Task: estimate the r2SCAN+rVV10 with HSE06 band edges result for the Fm$\bar{3}$m rubidium fluoride (100)/P$\bar{4}$m2 AlInP$_{2}$ (001) [zincblende (100)] heterojunction.
Answer: barrier height for holes going from the film to the substrate -4.16 eV and barrier height for electrons going from the substrate to the film 1.40 eV

Q: What does r2SCAN+rVV10 with HSE06 band edges give for the Pnma YCuS$_{2}$ (100)/C2/m gallium oxide (100) heterojunction?
A: The barrier height for holes going from the film to the substrate is 2.72 eV and the barrier height for electrons going from the substrate to the film is 1.21 eV.

Q: What does r2SCAN+rVV10 with HSE06 band edges give for F-43m BeTe(110) on F-43m GaAs(110)?
A: The barrier height for holes going from the film to the substrate is -0.354 eV and the barrier height for electrons going from the substrate to the film is 0.723 eV.

Q: What does r2SCAN+rVV10 with HSE06 band edges give for the R$\bar{3}$c iridium trifluoride (11$\bar{2}$0)/P4$_{2}$/mnm magnesium fluoride (101) heterojunction?
A: The barrier height for holes going from the film to the substrate is 3.98 eV and the barrier height for electrons going from the substrate to the film is -2.42 eV.

Q: What does r2SCAN+rVV10 with HSE06 band edges give for Fd-3m Bi2Sn2O7(110) on F-43m CdSe(110)?
A: The barrier height for holes going from the film to the substrate is -1.02 eV and the barrier height for electrons going from the substrate to the film is 1.10 eV.

Task: estimate the r2SCAN+rVV10 with HSE06 band edges result for the Pm$\bar{3}$m lanthanum aluminate (100)/F$\bar{4}$3m zinc sulfide (100) heterojunction, coincidence cell 2.
Answer: barrier height for holes going from the film to the substrate -1.25 eV and barrier height for electrons going from the substrate to the film 0.212 eV

Task: estimate the r2SCAN+rVV10 with HSE06 band edges result for the Pnma GaO$_{2}$H (100)/Pm$\bar{3}$m barium stannate (100) heterojunction.
Answer: barrier height for holes going from the film to the substrate -0.964 eV and barrier height for electrons going from the substrate to the film 1.98 eV

Task: estimate the r2SCAN+rVV10 with HSE06 band edges result for P2/c ScTaO4(010) on R-3m BaNiF6(10-10).
Answer: barrier height for holes going from the film to the substrate 2.44 eV and barrier height for electrons going from the substrate to the film 4.25 eV

Q: What does r2SCAN+rVV10 with HSE06 band edges give for Fm-3m CaSe(100) on P42/nmc ZrO2(001)?
A: The barrier height for holes going from the film to the substrate is 3.62 eV and the barrier height for electrons going from the substrate to the film is 0.77 eV.

Task: estimate the r2SCAN+rVV10 with HSE06 band edges result for F-43m GaP(110) on Cmc21 Si2N2O(110).
Answer: barrier height for holes going from the film to the substrate 1.95 eV and barrier height for electrons going from the substrate to the film -2.49 eV

Task: estimate the r2SCAN+rVV10 with HSE06 band edges result for the P2$_{1}$/m hafnium triselenide (001)/P4/nmm tin monoxide (001) heterojunction.
Answer: barrier height for holes going from the film to the substrate -0.73 eV and barrier height for electrons going from the substrate to the film -0.15 eV

Q: What does r2SCAN+rVV10 with HSE06 band edges give for the Pm$\bar{3}$m cesium chloride (110)/F$\bar{4}$3m boron arsenide (110) heterojunction?
A: The barrier height for holes going from the film to the substrate is -1.55 eV and the barrier height for electrons going from the substrate to the film is 3.28 eV.

Task: estimate the r2SCAN+rVV10 with HSE06 band edges result for the R$\bar{3}$m NaTmS$_{2}$ (0001)/Pnma strontium indate (100) heterojunction (remark: 4f levels left out).
Answer: barrier height for holes going from the film to the substrate 1.58 eV and barrier height for electrons going from the substrate to the film 1.26 eV

Task: estimate the r2SCAN+rVV10 with HSE06 band edges result for I4/mmm CaO2(001) on P4/nmm PbClF(001).
Answer: barrier height for holes going from the film to the substrate 1.57 eV

Q: What does r2SCAN+rVV10 with HSE06 band edges give for the I$\bar{4}$2m Cu$_{2}$HgGeS$_{4}$ (001)/F$\bar{4}$3m gallium arsenide (100) heterojunction?
A: The barrier height for holes going from the film to the substrate is -1.12 eV and the barrier height for electrons going from the substrate to the film is -1.34 eV.

Task: estimate the r2SCAN+rVV10 with HSE06 band edges result for the Fm$\bar{3}$m barium telluride (100)/Ia$\bar{3}$ lutetium oxide (110) heterojunction.
Answer: barrier height for holes going from the film to the substrate 2.23 eV and barrier height for electrons going from the substrate to the film -1.45 eV

Task: estimate the r2SCAN+rVV10 with HSE06 band edges result for the R$\bar{3}$ zinc hexafluorostannate (11$\bar{2}$0)/I4$_{1}$/amd zirconium silicate (110) heterojunction.
Answer: barrier height for holes going from the film to the substrate -1.72 eV and barrier height for electrons going from the substrate to the film -1.88 eV

Q: What does r2SCAN+rVV10 with HSE06 band edges give for the Fd$\bar{3}$m magnesium scandium sulfide (110)/Fm$\bar{3}$m lead selenide (110) heterojunction?
A: The barrier height for holes going from the film to the substrate is -1.81 eV.

Q: What does r2SCAN+rVV10 with HSE06 band edges give for the Pn$\bar{3}$m SiC$_{2}$N$_{4}$ (100)/P2$_{1}$/c Ag$_{2}$SiS$_{3}$ (001) heterojunction?
A: The barrier height for holes going from the film to the substrate is -1.35 eV and the barrier height for electrons going from the substrate to the film is 1.70 eV.

Task: estimate the r2SCAN+rVV10 with HSE06 band edges result for the I4mm PZT 50/50 (110) [perovskite (100)]/P4/nmm BaZrN$_{2}$ (001) heterojunction.
Answer: barrier height for holes going from the film to the substrate -0.774 eV

Q: What does r2SCAN+rVV10 with HSE06 band edges give for the F$\bar{4}$3m copper(I) iodide (110)/P$\bar{4}$m2 AlInAs$_{2}$ (112) [zincblende (110)] heterojunction, coincidence cell 2 (remark: not checked against measurements)?
A: The barrier height for holes going from the film to the substrate is -0.23 eV and the barrier height for electrons going from the substrate to the film is 0.93 eV.

Task: estimate the r2SCAN+rVV10 with HSE06 band edges result for Pmn21 Cu2ZnSiS4(010) on P-3m1 La2O3(01-11).
Answer: barrier height for holes going from the film to the substrate 1.30 eV and barrier height for electrons going from the substrate to the film -1.28 eV